DFT results

| Crystal | Space group | Case | Method | Remark | Result |
|---|---|---|---|---|---|
| BaH2I | Fmmm | - | HSE06 | - | calculated smallest direct band-gap energy Eg,dir 3.99 eV; calculated electronic band gap Eg with SOC included 3.82 eV; calculated minimum direct band gap with spin-orbit coupling 3.89 eV |
| IrAl2 | Immm | - | HSE06 | - | mean density of states in a window of roughly ±0.2 eV centred on EF 0.136 states/eV per atom; modulus of rigidity (Hill average) 132.9 GPa; VRH-averaged elastic modulus E 326.3 GPa; polycrystalline Poisson's ratio ν (Hill average) 0.228; longitudinal wave speed cL in a polycrystal 6.212 km s⁻¹; transverse elastic wave velocity in the polycrystal 3.688 km s⁻¹ |
| Au3Cd | I4/mmm | -2% uniaxial strain along [110] | LDA | - | mean density of states in a window of roughly ±0.2 eV centred on EF 0.300 states/eV per atom; average Fermi velocity 12.57 10⁵ m/s; strain energy 2.725 meV per atom; σ_uniaxial (tensile > 0) -1.887 GPa |
| V8GaC4 (001) surface | C2/m | - | r²SCAN | - | surface energy γ 2.51 J/m^2 |
| PbSe0.886Te0.114 | Fm-3m | chemically disordered alloy | HSE06 | - | calculated band gap bowing parameter 0.02 eV |
| ZnIn2SeS3 | P1 | - | r2SCAN+rVV10 | - | constant-volume specific heat capacity at 298 K 0.342 J g⁻¹ K⁻¹ |
| Sr2AuN | Cmcm | - | r2SCAN, with independent particles | - | film extinction coefficient at 193 nm 0.88; refractive index n of the film at 193 nm 1.22 |
| Ag2HgGeS4 | I-4 | - | PBEsol | - | harmonic average of the effective mass of holes over crystal directions 0.742 m₀; modulus of rigidity (Hill average) 16.61 GPa; VRH-averaged elastic modulus E 45.92 GPa; elastic stiffness coefficient c11 79.41 GPa; elastic stiffness coefficient c12 58.80 GPa |
| glassy (Ga2O3)0.42(In2O3)0.261(WO3)0.319 | - | - | r2SCAN+rVV10 | a learned potential made the glass | material density 6.07 g/cm³ |
| Mn3Ge | Pm-3m | +3% uniaxial strain along [001], other dimensions held | PBEsol | - | ⟨dNN⟩ 2.541 Å; shortest Mn–X distance (X in the first shell) 2.541 Å; maximum first-shell bond length around manganese 2.579 Å |
| EuHfO3Cl | C2/m | - | r²SCAN | - | valence-band effective DOS at 300 K 3.5e+20 cm⁻³; separation of the two highest valence bands in the VBM spin channel 0.00 eV; separation of the valence-band edges of the two spin channels 0.53 eV |
| Ti6CN | C2/m | - | r²SCAN | - | average Bader volume of Ti 14.5 Å^3; average Bader volume of C 14.7 Å^3; average Bader volume of N 12.0 Å^3 |
| Li2HgZnF8 | C2/m | - | r²SCAN | - | magnetic moment per atom 0.11 μB per atom |
| Cs2NbOCl5 | I4mm | - | r2SCAN+rVV10 | - | calculated max. energy gap near EF 2.390 eV; calculated occupied-unoccupied gap 2.390 eV |
| Ca3Sn2 | P43212 | - | r²SCAN | - | ab-plane hole mass 0.79 m₀; effective mass of holes in the c direction 0.82 m₀ |
| Sn2P2S6 | Pc | (010) surface, ending in half a plane of S over half a plane of S and SnP, from the bulk band edges | HSE06 | - | E_vac − E_VBM 6.39 eV |
| C12H14N4O6Zn | P-1 | at 1 GPa | rVV10 | - | lowest optical phonon frequency at Γ (imaginary shown as negative) 38.76 cm⁻¹ |
| In5S7 | C2/m | (001) surface, ending in S over In | r²SCAN | - | work function Φ 4.56 eV |
| Ni5O8 (100) surface | C2/m | 4.5 Å film | vdW-DF2 | not the ground state | conduction band minimum below the vacuum level 5.09 eV |
| K3Na2TlF9 | P-3m1 | - | r²SCAN | - | average Bader volume of K 21.0 Å^3; average Bader volume of Na 7.2 Å^3; average Bader volume of Tl 14.4 Å^3; average Bader volume of F 17.0 Å^3 |
| In3AlAsP3 | Pmm2 | - | MACE-MPA-0 (machine-learned potential) | - | lowest optical phonon frequency at Γ (imaginary shown as negative) 63.99 cm⁻¹ |
| Y8C3O2 | C2/m | - | r²SCAN | metallic, and in good metals electrons carry most of the heat | Pugh's ratio B/G 1.57; longitudinal wave velocity 5.59 km s⁻¹; shear-wave speed cs 3.28 km s⁻¹; mean sound velocity vm 3.63 km s⁻¹; Debye temperature (ΘD) 400 K; minimal lattice thermal conductivity (k_min) 0.92 W m⁻¹ K⁻¹ |
| ZnIn2Te2S2 | P1 | at 600 K | r2SCAN+rVV10 | - | wavenumber below which vibrational modes carry 50% of the heat current 31 cm⁻¹; wavenumber below which vibrational modes carry 90% of the heat current 52 cm⁻¹ |
| AgIn3P2Se2 | P-4m2 | holes | r2SCAN+SOC | The undoped crystal's own electrons and holes change the coefficient by 10 μV/K or more up to 10¹⁸ per cm³ at 600 K and up to 10¹⁹ at 900 K, and the second set's often at heavier doping and lower temperature too. Those values, of which some even have their sign reversed, hang on the gap, and on giving electrons and holes the same relaxation time. r2SCAN usually makes a gap too narrow. HSE06 gives these bands a gap of 0.92 eV | maximum power factor per unit relaxation time (PF/τ) at 300 K 14 ×10¹⁰ W/(m K² s); maximum power factor per unit relaxation time (PF/τ) at 600 K 36 ×10¹⁰ W/(m K² s); maximum power factor per unit relaxation time (PF/τ) at 900 K 52 ×10¹⁰ W/(m K² s) |